Computed values

1. maricite-type NaFePO4: r2SCAN+U unit cell volume (Z = 4) 310.8 Å³, volume per atom 11.10 Å³
2. cubic CdSe (space group Fm-3m, no. 225): RPBE unit cell volume (8 atoms) 195.2 Å³
3. monoclinic Y4N2BrCl5 (space group Cm, no. 8): r2SCAN+D3(BJ)-ATM unit cell volume (24 atoms) 545.8 Å³
4. orthorhombic BeS2 (space group Cccm, no. 66): PBEsol unit cell volume 247.5 Å³, number of formula units Z 4